DFT results

Within HSE, TaAg<sub>3</sub>Al<sub>2</sub> [P6<sub>3</sub>/mmc, #194] is found to have a unit cell volume (12 atoms) of 204.1 Å³.
Within r2SCAN+U, iron oxybromide [Pmmn, #59] is found to have a unit cell volume (Z = 2) of 112.7 Å³.
Within r2SCAN+rVV10, Rb<sub>5</sub>ClF<sub>4</sub> [C2/m, #12] is found to have a unit cell volume (Z = 2) of 482.6 Å³.
TiVNb<sub>2</sub>O<sub>8</sub> [Immm, #71] was studied in GGA-PBEsol, where its unit cell volume (Z = 2) equals 261.7 Å³ and its volume per atom equals 10.91 Å³.
Within r2SCAN+rVV10, C<sub>11</sub>H<sub>15</sub>NO<sub>4</sub> [P2<sub>1</sub>, #4] is found to have a unit cell volume (Z = 2) of 532.0 Å³.
CsCl-type CaTl [Pm-3m] was studied in PET-MAD-S 1.6 (machine-learned potential), where its unit cell volume equals 57.15 Å³ and its number of formula units Z equals 1.
Within r²SCAN, Ra<sub>2</sub>AgO<sub>3</sub> [C2/m, #12] is found to have a unit cell volume (Z = 4) of 473.5 Å³.
Co6ZnGaSn4 [P6/mmm] was studied in r²SCAN (remark: doubtful), where its unit cell volume (Z = 1) equals 197.2 Å³ and its volume per atom equals 16.43 Å³.
Within SevenNet-l3i5 (machine-learned potential), ordered AuMg<sub>0.5</sub>Zn<sub>0.5</sub> [P4/mmm, #123] is found to have a unit cell volume of 68.85 Å³ and a number of atoms in the cell of 4.
Zn<sub>3</sub>TeO<sub>2</sub> [Cmc2<sub>1</sub>, #36] was studied in MACE-MPA-0 (machine-learned potential), where its unit cell volume (Z = 4) equals 392.2 Å³ and its volume per atom equals 16.34 Å³.
Within r²SCAN, ThMgAg<sub>2</sub> [Fm-3m, #225] is found to have a unit cell volume of 364.6 Å³, a number of atoms in the cell of 16 and a volume per atom of 22.79 Å³.
cesium strontium chloride [Imma, #74] was studied in GGA-PBE, where its unit cell volume (Z = 4) equals 734.4 Å³ and its volume per atom equals 36.72 Å³.
Within r²SCAN, Ti<sub>8</sub>ON<sub>3</sub> [C2/m, #12] is found to have a unit cell volume of 294.5 Å³, a number of atoms in the cell of 24 and a volume per atom of 12.27 Å³.
Within GGA-PBEsol, Pb<sub>3</sub>SiO [Pm-3m, #221] is found to have a unit cell volume (5 atoms) of 118.7 Å³.
Within PET-OMat-S (machine-learned potential), Mg<sub>4</sub>SSe<sub>3</sub> [R3m, #160] is found to have a unit cell volume (hexagonal axes) of 623.2 Å³ and a number of formula units Z of 3.
Within RPBE, CsVO3 [Pbcm] (remark: it relaxed far from the starting structure) is found to have a unit cell volume (Z = 4) of 540.0 Å³.
Sn<sub>4</sub>AsSbBr<sub>2</sub> [P2/m, #10] was studied in HSE, where its unit cell volume equals 242.3 Å³, its number of formula units Z equals 1 and its volume per atom equals 30.29 Å³.
Fe<sub>2</sub>CoGa [F-43m, #216] was studied in r²SCAN, where its unit cell volume equals 188.0 Å³ and its number of atoms in the cell equals 16.
Within PET-OMat-S (machine-learned potential), B2 rhodium aluminide is found to have a unit cell volume (Z = 1) of 27.01 Å³ and a volume per atom of 13.51 Å³.
NaSbTe<sub>2</sub> [P4mm, #99] was studied in r²SCAN, where its unit cell volume (4 atoms) equals 129.2 Å³.
Ac<sub>3</sub>N<sub>2</sub> [R-3m, #166] was studied in r²SCAN, where its unit cell volume (hexagonal axes) equals 394.3 Å³ and its number of atoms in the cell equals 15.
CsInSnF<sub>6</sub> [P312, #149] was studied in HSE, where its unit cell volume (9 atoms) equals 215.3 Å³.
CdZn2SeTe2 [P3m1] was studied in GGA-PBEsol, where its unit cell volume (6 atoms) equals 168.3 Å³ and its volume per atom equals 28.04 Å³.
MgV<sub>2</sub>B<sub>6</sub> [P6/mmm, #191] was studied in DFT-LDA, where its unit cell volume (9 atoms) equals 70.86 Å³.
Mg2SiO4 [Cmc21] was studied in r²SCAN, where its unit cell volume equals 242.8 Å³ and its number of atoms in the cell equals 28.
PdSe4 [P-1] was studied in r2SCAN+rVV10, where its unit cell volume equals 258.7 Å³ and its number of formula units Z equals 2.
HgPd<sub>2</sub>Ag [Fm-3m, #225] was studied in r²SCAN, where its unit cell volume equals 268.1 Å³, its number of formula units Z equals 4 and its volume per atom equals 16.76 Å³.
Within r²SCAN, ScPd<sub>2</sub>B [P6<sub>2</sub>22, #180] is found to have a unit cell volume of 178.4 Å³, a number of atoms in the cell of 12 and a volume per atom of 14.87 Å³.
Within MACE-MPA-0 (machine-learned potential), CuIn3 [Immm] is found to have a unit cell volume (8 atoms) of 185.4 Å³.
Hf2Sn3S4Se6 [P3m1] was studied in rVV10, where its unit cell volume (15 atoms) equals 379.4 Å³.
Within r2SCAN+rVV10, BaMgSbF [P4/nmm, #129] is found to have a unit cell volume (8 atoms) of 205.0 Å³.
Within DFT-LDA, Hg2SnGeAs2P2 [C2] is found to have a unit cell volume of 388.9 Å³ and a number of formula units Z of 2.